r2SCAN+rVV10 predicts that TlTe (I4/mcm) has a field gradient Vzz (Tl) of 2.78 ×10²¹ V/m² and a field gradient's asymmetry (Tl) of 0.78.
DFT (r2SCAN) predicts that Y3NiGa2 (Pnma) has a field gradient Vzz (Ni) of 7.68 ×10²¹ V/m², a field gradient's asymmetry (Ni) of 0.27, a quadrupole coupling size (Ni) of 30.1 MHz and a highest NQR line (Ni) of 15.2 MHz.
r2SCAN+rVV10 gives Cd2GeCl6 (P-31m) a field gradient Vzz (Cl) of -2.77 ×10²¹ V/m², a field gradient's asymmetry (Cl) of 0.13, a quadrupole coupling size (Cl) of 5.48 MHz and a highest NQR line (Cl) of 2.75 MHz.
r2SCAN+rVV10 predicts that Rb3Pb2PaSe6 (C2/m) has a field gradient Vzz (Pb) of -2.27 ×10²¹ V/m², a field gradient's asymmetry (Pb) of 0.55, a field gradient Vzz (Pa) of 8.30 ×10²¹ V/m² and a field gradient's asymmetry (Pa) of 0.13.
DFT (r2SCAN) gives La3Rh2Al9 (Immm) a field gradient Vzz (Rh) of -3.37 ×10²¹ V/m² and a field gradient's asymmetry (Rh) of 0.89.
DFT (r2SCAN) predicts that Ti3ZnIn2 (P4/mmm) has a field gradient Vzz (Zn) of -4.93 ×10²¹ V/m², a field gradient's asymmetry (Zn) of 0.00, a quadrupole coupling size (Zn) of 14.6 MHz, a highest NQR line (Zn) of 4.37 MHz, a field gradient Vzz (In) of -12.4 ×10²¹ V/m² and a field gradient's asymmetry (In) of 0.00.
r2SCAN+rVV10 predicts that Sr3SnTe4 (P4/mmm) has a field gradient Vzz (Sn) of 1.58 ×10²¹ V/m² and a field gradient's asymmetry (Sn) of 0.00.
r2SCAN+rVV10 gives Ba4Bi5As2 (P2/m) a field gradient Vzz (As) of -22.9 ×10²¹ V/m², a field gradient's asymmetry (As) of 0.51, a quadrupole coupling size (As) of 172 MHz and a highest NQR line (As) of 89.6 MHz.
DFT (r2SCAN) gives La5Zn2Sn5 (C2/m) a field gradient Vzz (Zn) of 3.75 ×10²¹ V/m², a field gradient's asymmetry (Zn) of 0.12, a quadrupole coupling size (Zn) of 11.1 MHz and a highest NQR line (Zn) of 3.31 MHz.
DFT (r2SCAN) predicts that NaPO3NH3 (P63) has a field gradient Vzz (Na) of 0.024 ×10²¹ V/m², a field gradient's asymmetry (Na) of 0.00, a quadrupole coupling size (Na) of 0.060 MHz, a highest NQR line (Na) of 0.030 MHz, a field gradient Vzz (P) of 6.87 ×10²¹ V/m² and a field gradient's asymmetry (P) of 0.00.
DFT (r2SCAN) predicts that G-phase Ti6Ni16Si7 has a field gradient Vzz (Ti) of 2.47 ×10²¹ V/m², a field gradient's asymmetry (Ti) of 0.00, a quadrupole coupling size (Ti) of 14.7 MHz and a highest NQR line (Ti) of 3.16 MHz.
DFT (r2SCAN) predicts that Cu2AgZn2Ga2 (C2/m) has a field gradient Vzz (Zn) of -1.60 ×10²¹ V/m², a field gradient's asymmetry (Zn) of 0.19, a quadrupole coupling size (Zn) of 4.73 MHz, a highest NQR line (Zn) of 1.41 MHz, a field gradient Vzz (Ga) of -4.36 ×10²¹ V/m² and a field gradient's asymmetry (Ga) of 0.25.
DFT (r2SCAN) predicts that Ti7SiN8 (Fm-3m) has a field gradient Vzz (Si) of 0.00 ×10²¹ V/m².
DFT (r2SCAN) gives W2C (Pnnm) a field gradient Vzz (W) of -12.8 ×10²¹ V/m², a field gradient's asymmetry (W) of 0.16, a field gradient Vzz (C) of -0.42 ×10²¹ V/m² and a field gradient's asymmetry (C) of 0.93.
DFT (r2SCAN) gives SrMnOSe (P21/m) a field gradient Vzz (Sr) of 7.94 ×10²¹ V/m², a field gradient's asymmetry (Sr) of 0.75, a quadrupole coupling size (Sr) of 58.6 MHz, a highest NQR line (Sr) of 9.31 MHz, a field gradient Vzz (Mn) of -7.92 ×10²¹ V/m² and a field gradient's asymmetry (Mn) of 0.01.
r2SCAN+rVV10 predicts that Cs3NaNp3S8 (R-3m) has a field gradient Vzz (Cs) of -13.3 ×10²¹ V/m², a field gradient's asymmetry (Cs) of 0.72, a quadrupole coupling size (Cs) of 1.10 MHz, a highest NQR line (Cs) of 0.223 MHz, a field gradient Vzz (Na) of 0.43 ×10²¹ V/m² and a field gradient's asymmetry (Na) of 0.01.
DFT (r2SCAN) gives CdNbO3F (P21/m) a field gradient Vzz (Cd) of -11.5 ×10²¹ V/m², a field gradient's asymmetry (Cd) of 0.84, a field gradient Vzz (Nb) of 4.64 ×10²¹ V/m², a field gradient's asymmetry (Nb) of 0.58, a quadrupole coupling size (Nb) of 35.9 MHz and a highest NQR line (Nb) of 5.82 MHz.
r2SCAN+rVV10 predicts that FrBr4 (P21/c) has a field gradient Vzz (Fr) of 4.85 ×10²¹ V/m² and a field gradient's asymmetry (Fr) of 0.96.
r2SCAN+U predicts that CaCu3Ga2Sb2O12 (Pn-3) has a field gradient Vzz (Ca) of 0.00 ×10²¹ V/m², a field gradient Vzz (Cu) of -9.90 ×10²¹ V/m², a field gradient's asymmetry (Cu) of 0.20, a quadrupole coupling size (Cu) of 52.6 MHz, a highest NQR line (Cu) of 26.5 MHz and a field gradient Vzz (Ga) of -0.45 ×10²¹ V/m².
DFT (r2SCAN) gives K3Sr2PtO6 (C2/m) a field gradient Vzz (Sr) of 9.74 ×10²¹ V/m², a field gradient's asymmetry (Sr) of 0.10, a quadrupole coupling size (Sr) of 71.8 MHz and a highest NQR line (Sr) of 12.0 MHz.
DFT (r2SCAN) gives CaLaRu2Si2 (P4mm) a field gradient Vzz (Ca) of -0.93 ×10²¹ V/m², a field gradient's asymmetry (Ca) of 0.00, a quadrupole coupling size (Ca) of 0.919 MHz, a highest NQR line (Ca) of 0.197 MHz, a field gradient Vzz (La) of -5.55 ×10²¹ V/m² and a field gradient's asymmetry (La) of 0.00.
DFT (r2SCAN) predicts that LiMg4PdAu2 (R-3m) has a field gradient Vzz (Li) of 0.01 ×10²¹ V/m² and a field gradient's asymmetry (Pd) of 0.00.
DFT (r2SCAN) gives K2Mg2TeO6 (C2/m) a field gradient Vzz (K) of -5.34 ×10²¹ V/m², a field gradient's asymmetry (K) of 0.27, a quadrupole coupling size (K) of 7.79 MHz, a highest NQR line (K) of 3.94 MHz, a field gradient Vzz (Mg) of 1.15 ×10²¹ V/m² and a field gradient's asymmetry (Mg) of 0.29.
r2SCAN+rVV10 gives TlLaCdBr6 (P-31c) a field gradient Vzz (Cd) of -0.78 ×10²¹ V/m², a field gradient's asymmetry (Cd) of 0.00, a field gradient Vzz (Br) of -11.6 ×10²¹ V/m², a field gradient's asymmetry (Br) of 1, a quadrupole coupling size (Br) of 86.7 MHz and a highest NQR line (Br) of 50.0 MHz.